{"compound": "monoclinic LaGaZn", "space_group": "C2/m", "method": "PBEsol", "bulk elastic modulus [GPa]": 62}
{"compound": "tetragonal MoNi9Zn2", "space_group": "P4/mmm", "method": "r2SCAN", "bulk elastic modulus [GPa]": 211}